DFT results

* t-lanthanum vanadate: DFT-r2SCAN Frohlich parameter (hole) 4.3, Fröhlich α for electrons 3.1